DFT results

[DFT-r2SCAN] Ca2Cu9Zn3 [C222]: Ca 3d projected DOS at the Fermi level (states/eV per Ca atom) = 0.59, Cu 3d projected DOS at the Fermi level (states/eV per Cu atom) = 0.084, Zn 3d projected DOS at the Fermi level (states/eV per Zn atom) = 0.011
[DFT-r2SCAN] In2GaSn [P4/mmm]: In 5s projected DOS at the Fermi level (states/eV per In atom) = 0.14, In 5p projected DOS at the Fermi level (states/eV per In atom) = 0.27, Ga 4s projected DOS at the Fermi level (states/eV per Ga atom) = 0.11, Ga 4p projected DOS at the Fermi level (states/eV per Ga atom) = 0.31, Sn 5s projected DOS at the Fermi level (states/eV per Sn atom) = 0.079, Sn 5p projected DOS at the Fermi level (states/eV per Sn atom) = 0.43
[r²SCAN+rVV10] ordered YSb0.8P0.2 [I4/mmm]: Y 4d projected DOS at the Fermi level (states/eV per Y atom) = 0.13, Sb 5s projected DOS at the Fermi level (states/eV per Sb atom) = 0.001, Sb 5p projected DOS at the Fermi level (states/eV per Sb atom) = 0.084, P 3p projected DOS at the Fermi level (states/eV per P atom) = 0.043
[DFT-r2SCAN] ZrNi2Zn20 [Fd-3m]: Zr 4d projected DOS at the Fermi level (states/eV per Zr atom) = 1.37, Ni 3d projected DOS at the Fermi level (states/eV per Ni atom) = 0.47, Zn 3d projected DOS at the Fermi level (states/eV per Zn atom) = 0.007
[DFT-r2SCAN] La5In2 [Ibam]: La 5d projected DOS at the Fermi level (states/eV per La atom) = 1.01, La 4f projected DOS at the Fermi level (states/eV per La atom) = 0.095, In 5s projected DOS at the Fermi level (states/eV per In atom) = 0.024, In 5p projected DOS at the Fermi level (states/eV per In atom) = 0.29
[DFT-r2SCAN] AuZn4 [I4/m]: Au 5d projected DOS at the Fermi level (states/eV per Au atom) = 0.050, Zn 3d projected DOS at the Fermi level (states/eV per Zn atom) = 0.006
[DFT-r2SCAN] LaNiCu11 [C2/m]: La 5d projected DOS at the Fermi level (states/eV per La atom) = 0.70, La 4f projected DOS at the Fermi level (states/eV per La atom) = 0.074, Ni 3d projected DOS at the Fermi level (states/eV per Ni atom) = 0.60, Cu 3d projected DOS at the Fermi level (states/eV per Cu atom) = 0.092
[DFT-r2SCAN] Ti3PO [Cmcm]: Ti 3d projected DOS at the Fermi level (states/eV per Ti atom) = 0.79, P 3p projected DOS at the Fermi level (states/eV per P atom) = 0.056, O 2p projected DOS at the Fermi level (states/eV per O atom) = 0.077
[DFT-r2SCAN] Ta4Nb5Pd [P4/mmm]: Ta 5d projected DOS at the Fermi level (states/eV per Ta atom) = 0.86, Nb 4d projected DOS at the Fermi level (states/eV per Nb atom) = 1.06, Pd 4d projected DOS at the Fermi level (states/eV per Pd atom) = 0.37
[DFT-r2SCAN] Ti3NbIn2 [Cmmm]: Ti 3d projected DOS at the Fermi level (states/eV per Ti atom) = 0.84, Nb 4d projected DOS at the Fermi level (states/eV per Nb atom) = 0.41, In 5s projected DOS at the Fermi level (states/eV per In atom) = 0.008, In 5p projected DOS at the Fermi level (states/eV per In atom) = 0.12
[DFT-r2SCAN] Mg3TaPt4 [P4/mmm]: Ta 5d projected DOS at the Fermi level (states/eV per Ta atom) = 0.95, Pt 5d projected DOS at the Fermi level (states/eV per Pt atom) = 0.20
[DFT-r2SCAN] Sc8Te [P-62m]: Sc 3d projected DOS at the Fermi level (states/eV per Sc atom) = 0.97, Te 5s projected DOS at the Fermi level (states/eV per Te atom) = 0.007, Te 5p projected DOS at the Fermi level (states/eV per Te atom) = 0.060
[DFT-r2SCAN] PdAu2Zn6 [C2/m]: Pd 4d projected DOS at the Fermi level (states/eV per Pd atom) = 0.099, Au 5d projected DOS at the Fermi level (states/eV per Au atom) = 0.040, Zn 3d projected DOS at the Fermi level (states/eV per Zn atom) = 0.004
[DFT-r2SCAN] Y8SiAs4S3 [R-3m]: Y 4d projected DOS at the Fermi level (states/eV per Y atom) = 0.34, Si 3p projected DOS at the Fermi level (states/eV per Si atom) = 0.14, As 4s projected DOS at the Fermi level (states/eV per As atom) = 0.002, As 4p projected DOS at the Fermi level (states/eV per As atom) = 0.070, S 3p projected DOS at the Fermi level (states/eV per S atom) = 0.043
[DFT-r2SCAN] La6Ni4RuAl3Sn [P-6m2]: Sn 5p projected DOS at the Fermi level (states/eV per Sn atom) = 0.62
[DFT-r2SCAN] MnRuIrAl [F-43m]: Mn 3d projected DOS at the Fermi level (states/eV per Mn atom) = 0.51, Ru 4d projected DOS at the Fermi level (states/eV per Ru atom) = 0.77, Ir 5d projected DOS at the Fermi level (states/eV per Ir atom) = 0.46, Al 3p projected DOS at the Fermi level (states/eV per Al atom) = 0.098